With r²SCAN, we obtain for Np(SO4)2 (C2/m, #12) a hole mass (along c) of 2.0 m_e and a hole mass (normal to the bc plane) of 37 m_e.